First-principles data

Cu3 S2 Tl1 (space group C2/m, monoclinic); AMSET without the carriers' screening of phonons (r2SCAN's bands fitted to HSE06's, with spin-orbit coupling); AMSET hole drift mobility at T = 900 K 3 cm²/(V s); AMSET-calculated p-type power factor maximized over carrier concentration at 900 K 6.1 μW/(cm K²); Seebeck coefficient calculated with AMSET at 900 K and a hole concentration of 10¹⁹ cm⁻³ 490 μV/K; ZT_max (p-type, T = 900 K, κph assumed) 0.44; AMSET hole mobility along the second-best axis at 900 K 0.0 cm²/(V s); inverse hole lifetime due to polar phonons in the impurity-free crystal at 900 K 572.8 per ps